Compound; Space group; Functional; Result
monoclinic AgErO₈W₂; C2/m, No. 12; r2SCAN; elastic constant (C46) 5.6 GPa
Pd3PtBi2; Immm; r2SCAN; "elastic constant (C44) 14.3 GPa; elastic constant (C55) 14.2 GPa; elastic constant (C66) 42.6 GPa"
orthorhombic CCuTi₃; Cmcm, No. 63; r2SCAN; "elastic constant (C11) 312 GPa; elastic constant (C12) 111 GPa; elastic constant (C13) 88.3 GPa; elastic constant (C22) 220 GPa; elastic constant (C23) 99.8 GPa; elastic constant (C33) 326 GPa"
triclinic CrF₅MgS; P1, No. 1; r²SCAN+U; "elastic constant (C45) 0.2 GPa; elastic constant (C46) -4.4 GPa; elastic constant (C56) -0.5 GPa"
tetragonal O₄SbSc; I4₁md, No. 109; r2SCAN; "elastic constant (C11) 415 GPa; elastic constant (C12) 4.7 GPa; elastic constant (C13) 127 GPa; elastic constant (C33) 396 GPa; elastic constant (C44) 101 GPa; elastic constant (C66) 33.5 GPa"
trigonal AsGeTe₃; P3̄1m, No. 162; r²SCAN+rVV10; "elastic constant (C11) 77.5 GPa; elastic constant (C12) 23.5 GPa; elastic constant (C13) 14.0 GPa; elastic constant (C33) 27.9 GPa; elastic constant (C44) 8.3 GPa; elastic constant (C15) 5.0 GPa"
Mg3Zr3N; Fd-3m; r2SCAN; "elastic constant (C11) 182 GPa; elastic constant (C12) 53.4 GPa; elastic constant (C44) 49.8 GPa"
monoclinic Ge₄Mg₇Sr₃; C2/m, No. 12; r2SCAN; elastic constant (C46) -5.1 GPa
Mg6ZnFeO8; Cmmm; r²SCAN+U; "elastic constant (C44) 133 GPa; elastic constant (C55) 130 GPa; elastic constant (C66) 35.9 GPa"
orthorhombic Al₂La₃Si₂; Immm, No. 71; r2SCAN; "elastic constant (C11) 157 GPa; elastic constant (C12) 42.5 GPa; elastic constant (C13) 28.0 GPa; elastic constant (C22) 101 GPa; elastic constant (C23) 41.0 GPa; elastic constant (C33) 139 GPa"
rhombohedral F₆SiSr; R3̄, No. 148; r2SCAN; "elastic constant (C11) 32.3 GPa; elastic constant (C12) -3.7 GPa; elastic constant (C13) 8.8 GPa; elastic constant (C33) 46.6 GPa; elastic constant (C44) 27.6 GPa; elastic constant (C14) -11.6 GPa"
CHCl3; Pnma; r²SCAN+rVV10; "elastic constant (C44) 6.9 GPa; elastic constant (C55) 5.8 GPa; elastic constant (C66) 3.9 GPa"